Computed values

r²SCAN+U predicts that Fe2V4O13 (P21/c) has a second-order elastic constant C44 of 21.0 GPa, a second-order elastic constant C55 of 25.3 GPa, a second-order elastic constant C66 of 41.7 GPa, a second-order elastic constant C15 of 12.0 GPa, a second-order elastic constant C25 of 6.6 GPa and a second-order elastic constant C35 of 14.6 GPa.

HSE06 hybrid DFT predicts that C9H12N4O (P21) has a calculated Eg (direct) of 4.53 eV and a calculated band-gap energy (incl. SOC) of 4.53 eV.

r2SCAN meta-GGA gives cubic Ni6Si2Tm3 (Im-3m, cubic) a density of electronic states at εF of 0.26 per eV per atom.

r2SCAN meta-GGA predicts that tetragonal Cu4In2Sr (I4/mcm, tetragonal) has a R at λ = 450 nm of 54 %, a R at λ = 550 nm of 55 %, a R at λ = 633 nm of 49 % and a R at λ = 650 nm of 50 %.

DFT-LDA predicts that neutral Li in an interstitial position in hexagonal ordered Sn0.5Ge0.25Si0.25 (P-6m2, hexagonal) (32-atom supercell, referenced to the pure elements) (remark: doubtful: it includes the strain energy of another functional's geometry) has a formation energy of -0.4 eV.

r2SCAN meta-GGA predicts that monoclinic Gd2O12W3 has an average Gd vibrational frequency ωav of 131 1/cm, an average W vibrational frequency ωav of 196 1/cm and an average O vibrational frequency ωav of 465 1/cm.

r2SCAN meta-GGA predicts that BaRh(PO4)2 (C2/m) (at 300 K) has a median phonon MFP for thermal transport of 4.3 nm, a median velocity of the phonons responsible for heat conduction of 2.5 km/s and a median relaxation time τ of the heat carriers of 1.9 ps.

r2SCAN meta-GGA predicts that triclinic AgGa4Zn2 (P1, triclinic) has a mean atomic volume of 18 Å3/atom.